First-principles data

According to HSE06, rhombohedral magnesium cadmium telluride Mg2Cd5Te7 (R3m, rhombohedral) has a conventional cell volume (hexagonal axes, 42 atoms) of 1464 Å³. At the PET-OMat-S (machine-learned potential) level, hexagonal CaLa2Ag6 intermetallic (P6/mmm, hexagonal) shows a conventional cell volume (Z = 1) of 223.2 Å³ and a volume per atom of 24.80 Å³.